Simulation summary

Within DFT-r2SCAN, Zn4MoN4 (zinc molybdenum nitride) [#113] is found to have a mean atomic volume of 12.4 A^3/atom.

Fe4(C2O4)(PO4)2·2H2O [P21/c] was studied in r²SCAN+U+rVV10, where its mean atomic volume equals 10.2 A^3/atom.

Ba8PdGa2 intermetallic [#12] was studied in r²SCAN+rVV10, where its mean atomic volume equals 48.6 A^3/atom.

Within MACE-MPA-0 (machine-learned potential), Hf6Sc2In intermetallic [#71] is found to have a mean atomic volume of 22.3 A^3/atom.